ZrFeSi in Pnma | PBEsol+DMFT at 600 K with a fixed double counting | proportion of states on the magnetic ions at the poorer edge of the DMFT band gap, defined as 0 if the gap is absent or set by a broad band: 0.00 %